Calculated properties

InLiPdRu in F-43m / r2SCAN / minimum optical phonon frequency ω_min at the Γ point (imaginary modes negative) 150.2 1/cm
BiSb3SeTe5 in R3m / r²SCAN+D3(BJ) / minimum optical phonon frequency ω_min at the Γ point (imaginary modes negative) 15.81 1/cm